Computed values

When Al2ZrSc9 (space group P4/mmm) is calculated with r2SCAN, the C11 is 88.7 GPa, the C12 is 43.1 GPa, the C13 is 54.5 GPa, the C33 is 92.1 GPa, the C44 is 55.5 GPa and the C66 is 48.7 GPa.

We ran r2SCAN on Pd2Ni2TiZrHfAs4 (space group Pm) and found that its C46 is 4.5 GPa.

When AuPdNb (space group Pnma) is calculated with r2SCAN, the C11 is 298 GPa, the C12 is 189 GPa, the C13 is 107 GPa, the C22 is 282 GPa, the C23 is 163 GPa and the C33 is 354 GPa.

We ran r2SCAN on SnGaPtCa (space group Cmc2_1) and found that its C44 is 44.6 GPa, its C55 is 68.6 GPa and its C66 is 38.7 GPa.

When Ti6AuAl5 (space group P2/m) is calculated with r2SCAN, the C44 is 59.4 GPa, the C55 is 79.3 GPa, the C66 is 87.8 GPa, the C15 is 18.9 GPa, the C25 is -15.5 GPa and the C35 is -7.0 GPa.

When MgBaSiS4 (space group P2_1/m) is calculated with r2SCAN, the C11 is 65.8 GPa, the C12 is 15.3 GPa, the C13 is 33.0 GPa, the C22 is 71.4 GPa, the C23 is 10.7 GPa and the C33 is 82.5 GPa.

When TiLiP2O7 (space group P2_1) is calculated with r²SCAN+U and HSE06, the C46 is -14.9 GPa.

We ran r2SCAN on Zn3Ag4MgSr2 (space group P-4m2) and found that its C11 is 68.2 GPa, its C12 is 37.0 GPa, its C13 is 51.3 GPa, its C33 is 70.5 GPa, its C44 is 20.7 GPa and its C66 is 15.0 GPa.

When Al3Mg9Ca (space group C2/m) is calculated with r2SCAN, the C11 is 81.4 GPa, the C12 is 28.1 GPa, the C13 is 29.3 GPa, the C22 is 77.8 GPa, the C23 is 25.2 GPa and the C33 is 81.3 GPa.

We ran r2SCAN on IrCoCuS4 (space group Imma) and found that its C44 is 42.8 GPa, its C55 is 31.2 GPa and its C66 is 49.4 GPa.

We ran r²SCAN+rVV10 on C8H12CdN10O2 (space group Cc) and found that its C11 is 14.7 GPa, its C12 is 19.2 GPa, its C13 is 11.2 GPa, its C22 is 67.4 GPa, its C23 is 21.8 GPa and its C33 is 22.8 GPa.

When AgRb2AsS4 (space group P-1) is calculated with r²SCAN+rVV10, the C44 is 7.6 GPa, the C55 is 7.9 GPa, the C66 is 11.4 GPa, the C14 is 0.1 GPa, the C15 is -3.3 GPa and the C16 is 4.2 GPa.

When Ir4Sr2Ge3Sb (space group P-4m2) is calculated with r2SCAN, the C11 is 183 GPa, the C12 is 111 GPa, the C13 is 105 GPa, the C33 is 191 GPa, the C44 is 56.0 GPa and the C66 is 53.8 GPa.

When Sc2Pd2Ge (space group C2/c) is calculated with r2SCAN, the C44 is 41.6 GPa, the C55 is 39.0 GPa, the C66 is 63.7 GPa, the C15 is -23.3 GPa, the C25 is 1.4 GPa and the C35 is 10.7 GPa.

We ran r2SCAN on beta-VNaO3 (space group Pnma) and found that its C11 is 71.2 GPa, its C12 is 51.2 GPa, its C13 is 13.2 GPa, its C22 is 139 GPa, its C23 is 15.9 GPa and its C33 is 33.0 GPa.

When Na2Si2O5 (space group P2_1/c) is calculated with r2SCAN, the C44 is 31.7 GPa, the C55 is 29.0 GPa, the C66 is 50.2 GPa, the C15 is 11.5 GPa, the C25 is -1.4 GPa and the C35 is -0.3 GPa.